Computed values

a hexagonal GaN(11$\bar{2}$0)/SnO(001) stack was studied in r²SCAN+rVV10 with HSE06 band edges, where its valence band offset of the film with respect to the substrate equals -1.08 eV and its conduction band offset of the film with respect to the substrate equals 1.88 eV.

Within r²SCAN+rVV10 with HSE06 band edges, a BaZnOS(010)/InGaP$_{2}$(001) [zincblende (100)] stack is found to have a valence band offset of the film with respect to the substrate of -1.40 eV and a conduction band offset of the film with respect to the substrate of 0.20 eV.

a K$_{2}$Te(111)/AlPO$_{4}$(0001) stack was studied in r²SCAN+rVV10 with HSE06 band edges, where its valence band offset of the film with respect to the substrate equals 2.97 eV and its conduction band offset of the film with respect to the substrate equals -2.09 eV.

Within r²SCAN+rVV10 with HSE06 band edges, a ZnO(11$\bar{2}$0)/Si(110) stack, fit 4 is found to have a valence band offset of the film with respect to the substrate of -2.30 eV and a conduction band offset of the film with respect to the substrate of -0.890 eV. Measurements on the interface of ZnO with Si find a valence band offset of 3.37 eV (Si's edge is the higher, film, B-doped hydrogenated microcrystalline Si on Al-doped ZnO, corrected for band bending, hard X-ray photoelectron spectroscopy).